- Mg8Mn (I4/mmm): r²SCAN energy above hull 53 meV/atom, cohesive energy 1.83 eV/atom, states at Fermi level 0.47 per eV per atom, unenhanced Sommerfeld coefficient 9.99 mJ/(mol K²), density 2.13 g/cm³
- Ni1 Pd6 Zn1 (P4/mmm): PBEsol+DMFT electronic heat capacity coefficient γ 22.760 mJ/(mol K²)
- Sc2TaB6 (P6/mmm): r²SCAN energy above hull 0.0 meV/atom, cohesive energy 6.86 eV/atom, states at Fermi level 0.17 per eV per atom, unenhanced Sommerfeld coefficient 3.60 mJ/(mol K²), density 6.49 g/cm³, formation energy with spin-orbit coupling -0.955 eV/atom
- Ca2 Ga1 In9 (P4/mmm): r²SCAN cohesive energy 2.63 eV/atom, states at Fermi level 0.43 per eV per atom, unenhanced Sommerfeld coefficient 12.1 mJ/(mol K²), density 6.46 g/cm³
- I12 V2 W1 (C2/m): r²SCAN+U+rVV10 energy above hull 80 meV/atom, states at Fermi level 0.42 per eV per atom, unenhanced Sommerfeld coefficient 14.8 mJ/(mol K²), density 5.65 g/cm³, states at Fermi level with spin-orbit coupling 0.40 per eV per atom
- Zr2TiAl (P4/mmm): r²SCAN energy above hull 29 meV/atom, cohesive energy 5.19 eV/atom, states at Fermi level 0.76 per eV per atom, unenhanced Sommerfeld coefficient 7.12 mJ/(mol K²), density 5.43 g/cm³
- N3 Ti2 Y1 (I4/mmm): PBEsol+DMFT electronic heat capacity coefficient γ 6.828 mJ/(mol K²)
- Cu1 Fe2 Ni6 (C2/m): r²SCAN energy above hull 60 meV/atom, cohesive energy 4.63 eV/atom, states at Fermi level 0.69 per eV per atom, unenhanced Sommerfeld coefficient 14.58 mJ/(mol K²), density 8.93 g/cm³